At the r²SCAN level, monoclinic PdY6As2Se3 in C2/m shows a ħω_p (intraband, unscreened) of 2.48 eV, a minimum unscreened plasma energy over polarizations of 1.94 eV, an energy of the lowest-lying plasmon of 15.85 eV, a solar absorptance of an opaque sample of 57 %, a visible light transmittance of a 10 nm film of 61 % and a bandwidth of hyperbolic dispersion of 0.00 eV.
According to PBEsol, trigonal Zn3Ag2 in P-3m1 has a lowest zone-center optical phonon frequency (negative if imaginary) of 58.48 cm-1.
At the optPBE-vdW level, SnGeO4 in I-4 shows a theoretical smallest direct gap of 3.116 eV.
According to r2SCAN+U, tetragonal RhFeMgO4 in P4_122 has an O c-axis RMS displacement at 298 K of 0.072 angstrom and a root mean square atomic displacement (O, ⊥ c, 298 K) of 0.073 angstrom.
According to r2SCAN+DMFT at 600 K, monoclinic NiCu2SiO5 in C2/c (double counting: following, bands: r2scan, kelvin: 600) has a percentage of magnetic-ion-derived states at the poorer edge of the DMFT gap Eg, reported as 0 if Eg is zero or set by a wide band of 1 %.
According to r2SCAN shifted to the HSE06 gap, rhombohedral NpCd3O6 in R-3 has a long-wavelength refractive index of 2.09, a high-frequency dielectric constant of 4.36, a refractive index at 589 nm of 2.15, a long-wavelength refractive-index anisotropy of 0.021, a birefringence Δn at 589 nm of 0.024 and a V-number of 23.
At the r²SCAN level, trigonal Ge4Si5C3 in P3m1 shows a density of electronic states g(E) within roughly 0.4 eV on either side of the Fermi level of 0.136 states/eV per atom.
At the r²SCAN level, orthorhombic ordered Ge0.75Si0.25 in Pmma shows a crystallographic density Dx of 4.63 g cm⁻³, a ΔE vs. competing phases of 7 meV/atom and a cohesive energy of the solid of 4.07 eV atom⁻¹.
According to r²SCAN, cubic Co20V3B6(110) in Fm-3m (terminated by V3Co6B2 over Co) has a work function of 4.47 eV.
According to r2SCAN with HSE06 band edges, Ag_{C} in cubic carbon (C) in Fd-3m has a reorganisation energy λ for hole capture by a centre of charge -1 of 0.15 eV, an avg. phonon energy (h⁺ capture at q = -1) of 87 meV, a lower bound on the Huang–Rhys factor S for hole capture in charge state -1 of 1.7 and a full width at half maximum of the emission band at 300 K for hole capture at charge -1 of 0.27 eV.
At the r2SCAN+rVV10 level, LaInTe2 in Amm2 shows an energy offset between the first and second valence bands of 1.39 eV.
At the MACE-MPA-0 (machine-learned potential) level, orthorhombic SnMnBaSb in Cmcm shows a lowest zone-center optical phonon frequency (negative if imaginary) of 38.01 cm-1.
At the r2SCAN+U shifted to the HSE06 gap level, LaCrF7 in P21/c shows a photon energy at which the direct absorption coefficient reaches 1 μm⁻¹ of 3.19 eV, a theoretical onset–gap separation (E_onset − E_gap) of 0.03 eV, a photon energy at which the direct absorption coefficient reaches 10 μm⁻¹ of 4.69 eV, a direct optical absorption coefficient α at λ = 589 nm of 0.00 per μm and a photovoltaic efficiency limit of a 0.5 μm film from direct optical transitions of 1.5 %.
According to r²SCAN, orthorhombic AlBeNa3Si2O8 in P2_12_12 has an upper limit of the phonon spectrum of 1121 cm-1, a maximum ωLO(Γ) of 1121 cm-1, a ⟨ωph⟩ of 466 cm-1, a first-moment Debye temperature of 894 K, a largest gap in the phonon spectrum of 132 cm-1 and a zero-point energy (ZPE) of 86.6 meV/atom.
At the HSE06 + spin-orbit coupling level, In0.125Ga0.875As0.0625P0.9375/Al0.5625Ga0.4375As0.1875P0.8125 on GaP(001) shows a conduction-band edge of the second layer above that of the first layer of -0.300 eV, a valence-band edge of the first layer above that of the second layer of 0.297 eV, a theoretical band gap of the first layer of 2.047 eV and a theoretical band gap of the second layer of 2.044 eV.
At the r2SCAN+U level, MnAs2O6 in P63/mcm shows a theoretical energy gap of 2.70 eV.
At the r²SCAN level, Al2RuPd in Fm-3m shows a lowest zone-center optical phonon frequency (negative if imaginary) of 194.3 cm-1.
At the r2SCAN+rVV10, against HSE06's band edges level, Au_{Hg} in monoclinic Cd2HgSe3 in Cc shows an energy of the defect's acceptor level (E_VBM = 0) of 0.64 eV, a trap depth of the deepest defect level, relative to the nearest band edge of 0.30 eV, a defect-related photoluminescence (PL) peak energy of 0.10 eV and a classical barrier for nonradiative carrier capture of 0.01 eV.
At the r2SCAN+D3(BJ) level, hexagonal Ga5Ta6 in P6_3/mmc shows a density of electronic states g(E) within roughly 0.4 eV on either side of the Fermi level of 0.385 states/eV per atom.
At the r²SCAN level, tetragonal ordered Pt3In0.5Ga0.5 in P4/mmm shows a CIE L* of 84, a CIELAB a* of -4, a b* (CIELAB color) of 1 and a CIELAB chroma of 4.
At the HSE06 level, Mg3RuPd2InGe2 in Amm2 shows a theoretical energy gap of 0.00 eV.
According to r2SCAN+rVV10, monoclinic C17H14N4S in P2_1 has an E_above_hull of 225 meV/atom, a cohesive energy of the solid of 5.14 eV atom⁻¹ and a crystallographic density Dx of 1.43 g cm⁻³.
At the r2SCAN+rVV10 level, amorphous Si27.9Ca10.8O50.9N10.4 (remark: a learned potential made the glass) shows an isochoric specific heat capacity from harmonic phonons at 500 K of 0.926 kJ/(kg K) and an isochoric specific heat capacity from harmonic phonons at 600 K of 0.981 kJ/(kg K).
At the LDA level, tetragonal ordered AlP0.4As0.6 in I-4m2 shows a formation energy per atom of -0.52 eV atom⁻¹.
According to r²SCAN, monoclinic AgCsS3(001) in C2/c (10.3 Å film) has a surface electron affinity (EA) of 2.91 eV.
According to LDA, MoP in P-6m2 (+1.5% biaxial strain in the (0001) plane) has a density of electronic states g(E) within roughly 0.2 eV on either side of the Fermi level of 0.453 states/eV per atom and an avg. Fermi velocity vF of 5.544 10⁵ m/s.
At the r2SCAN+U level, weberite-type FeMgAg2F7 shows a ratio of bulk modulus to shear modulus of 2.81, a speed of sound (longitudinal) of 4.88 km/s, a transverse elastic wave velocity vt of 2.39 km/s, a mean sound speed of 2.69 km/s, a Debye temperature θD of 339 K and a κ_min of 0.96 W/(m·K).
According to r²SCAN, hexagonal SnPtZr in P-62m has a V/N of 19.9 Å^3/atom.
At the r2SCAN+rVV10 level, rhombohedral Bi2ZnRb4 in R-3m shows a Rb 4p orbital occupancy per atom of 6.0, an occupied Rb 4p band center relative to the valence band maximum of -12.03 eV, a Zn 3d orbital occupancy per atom of 10, an occupied Zn 3d band center relative to the valence band maximum of -6.84 eV, a Bi 6s orbital occupancy per atom of 1.8 and an occupied Bi 6s band center relative to the valence band maximum of -9.61 eV.
According to r2SCAN+rVV10, trigonal NpPb2Li2O6 in P-3 has a conduction-band effective mass of 1.60 m_0.
According to r²SCAN, PbCuAsO4 in P-1 has a mass-specific isochoric heat capacity at 298 K of 0.330 kJ/(kg K).
According to r²SCAN, hexagonal InZnBa in P6_3/mmc has a CIE L* of 73, a CIELAB a* of 9, a b* (CIELAB color) of 8 and a CIELAB chroma of 12.